DFT results

formula  symmetry  theory  Fermi-level DOS including spin-orbit effects [per eV per atom]
BaPd4Pt  Cmmm  r²SCAN  0.86